the interface of Pt(001) on GaAs(001); DFT (r2SCAN) (remark: an idealized interface; this method failed its lab check on Si and Ge); Φ<sub>Bn</sub>: 0.59 eV; barrier height for hole injection from the contact: 0.37 eV
Sb (0001)/1L GaSe; r2SCAN+rVV10 with HSE06 band edges (remark: this method failed a lab check: a barrier's change between two contacts, against spectra); Φ<sub>Bn</sub>: 0.822 eV; Φ<sub>Bp</sub>: 2.166 eV